{"compound": "orthorhombic La5GeBi2", "space_group": "Pbam, no. 55", "method": "r2SCAN+rVV10", "max. atomic-sphere spin moment ms [μ_B]": 0.06}
{"compound": "monoclinic IrPt6Zn", "space_group": "C2/m, no. 12", "method": "r2SCAN meta-GGA", "bandgap calculated with spin–orbit coupling (SOC) [eV]": 0.00}